Simulation summary

* Cs₂CaSnBr₆ (Fm3̄m, #225): r²SCAN+rVV10 main component V_zz of the EFG tensor at Cs 0.00 ×10²¹ V/m², main component V_zz of the EFG tensor at Ca 0.00 ×10²¹ V/m², main component V_zz of the EFG tensor at Sn 0.00 ×10²¹ V/m², main component V_zz of the EFG tensor at Br 13.9 ×10²¹ V/m², Br quadrupolar asymmetry parameter η_Q 0.00, absolute value of eQV_zz/h at the bromine nucleus 104 MHz
* InAs(100) on a BiCuS₂(001) substrate: r²SCAN+rVV10 ideal work of separation (W_sep) 0.43 J/m², shortest distance across the interface 2.44 Å
* Y8CAs3Te3 (R-3m): r²SCAN+rVV10 interband contribution to ε_2 at 0.5 eV 16, interband contribution to ε_2 at 0.75 eV 3.7, interband contribution to ε_2 at 1 eV 5.1, interband contribution to ε_2 at 1.25 eV 5.5, interband contribution to ε_2 at 1.5 eV 5.6, interband contribution to ε_2 at 2 eV 4.2
* WTaRuNi (Pmmm, #47), on the lattice of WMoRuNi: WC magnetization M 0.0 μB per atom
* HfTaPt10 (C2/m), -1% biaxial strain in the (001) plane: CHGNet 0.3.0 (machine-learned potential) E_strain 1.012 meV per atom, average in-plane normal stress (+ tensile, − compressive) -0.988 GPa
* a-Zn₀.₇₂In₀.₂₈O₁.₁₄: r²SCAN with HSE06's shift (remark: a learned potential made the glass) n(633 nm) 2.167
* Mg2Co2AgZn5 (P4/mbm), neutral Ag vacancy, Ag-rich: r²SCAN energy of formation 1.0 eV
* Ho2O2(CN2) (P-3m1): r²SCAN band center of the strongest IR absorption 2137 cm^-1, intensity of the strongest IR band 3518 km/mol, total infrared absorption intensity 7237 km/mol, max. polar LO freq. 2233 cm^-1
* BaCdOS (P6₃mc, #186): r²SCAN formation energy per atom -1.9 eV atom⁻¹
* C-type yttrium sesquioxide, hydrogen interstitial neighboring fluorine at the oxygen position: HSE E(2+/0) - E_VBM 3.15 eV, E_CBM - E(2+/0) 2.51 eV, E(0/−) - E_VBM 5.36 eV, E_CBM - E(0/−) 0.30 eV, E(−/2−) - E_VBM 5.51 eV, E_CBM - E(−/2−) 0.15 eV
* Ac₂ONBr (I4̄m2, #119): r²SCAN+rVV10 average electron effective mass 0.43 m_e
* Nb2CuSi2 (Immm): r²SCAN V/N 15 A^3/atom
* Bi₂CuTiO₆ (P2₁/c, #14): r²SCAN magnetization M 0.0 μB per atom
* AgInGa₄Te₃SSe₄ (Cm, #8): SevenNet-0 (machine-learned potential) V/N 28 A^3/atom
* GeSn₆C (P3m1, #156): HSE formation energy per atom 0.5 eV atom⁻¹
* SrHfSnS₅ (Imma, #74): r²SCAN formation energy per atom -1.3 eV atom⁻¹
* SiO₂(100) [I4̄2d] on an AlAs(110) substrate: r²SCAN+rVV10 shortest distance across the interface 1.73 Å
* Mn₃TiTe₄ (P4̄3m, #215): r²SCAN (remark: the magnetic order is undecided) magnetization M 0.4 μB per atom
* LiMg4HgSi (P4/mmm), (101) surface: r²SCAN work function φ 3.2 eV
* beryllium polyphosphate (BeP₂O₆) (P2₁/c, #14): r²SCAN root mean square displacement (RMSD) of Be along the crystallographic a axis at 298 K 0.088 Å, rms vibrational amplitude of Be in the b direction at 298 K 0.089 Å, root-mean-square displacement of beryllium along the c axis at 298 K 0.087 Å, root mean square displacement (RMSD) of P along the crystallographic a axis at 298 K 0.086 Å, rms vibrational amplitude of P in the b direction at 298 K 0.075 Å, root-mean-square displacement of phosphorus along the c axis at 298 K 0.073 Å
* HfCu (P4/nmm, #129): r²SCAN number of electrons in occupied 5d states per Hf atom 3.2, occupied Hf 5d band center relative to the Fermi level -1.93 eV, number of electrons in occupied 3d states per Cu atom 9.7, occupied Cu 3d band center relative to the Fermi level -3.49 eV
* BaSnSi₂O₆ (Cmcm, #63): r²SCAN distance between the nearest silicon and oxygen atoms 1.61 Å, distance between the nearest tin and oxygen atoms 2.22 Å, distance between the nearest barium and oxygen atoms 2.81 Å
* AgZn₅ (P6̄2m, #189): r²SCAN formation energy per atom 0.0 eV atom⁻¹
* Ga(010) on a NaTaO₃(001) substrate: r²SCAN+rVV10 with HSE06 band edges E_c − E_F at the interface -0.04 eV
* CoRh₃Zn₂ (P4/mmm, #123): r²SCAN spectral width of the hyperbolic regime 0.00 eV, mean imaginary part of the interband dielectric function from 800 to 2500 nm 38
* La₈Sb₃Te₄S (R3̄m, #166): r²SCAN+rVV10 optical dielectric constant (real part, 633 nm) 6.5, optical dielectric constant (imaginary part, 633 nm) 4.1
* BaZnCoF₆ (C2/c, #15): r²SCAN+U energy separation to the next valence band of the same spin 0.00 eV, energy separation between the spin-up and spin-down valence-band maxima 0.86 eV
* Cs₄RbNaBi₂ (P6̄m2, #187): r²SCAN+rVV10 E above hull 27 meV per atom, cohesion energy 1.78 eV atom⁻¹, D_calc 4.35 g/cc, SOC-corrected formation energy -0.502 eV atom⁻¹
* CeMgN2 (Pnma): r²SCAN E above hull 0.0 meV per atom, cohesion energy 5.14 eV atom⁻¹, D_calc 6.10 g/cc
* Y2CoSb (P21/m): r²SCAN number of electrons in occupied 5p states per Sb atom 3.9, occupied Sb 5p band center relative to the Fermi level -3.14 eV
* Ti2Pt2Se5Te3 (P3m1): rev-vdW-DF2 cell length a 3.788 Å, c lattice constant 22.52 Å, D_calc 7.495 g/cc, average distance from each atom to its closest neighbor 2.610 Å
* half-Heusler TaRuSb, nitrogen at the antimony position: r²SCAN with HSE06 band edges (remark: further charges may be stable) number of unpaired electrons (q = -4) 0.00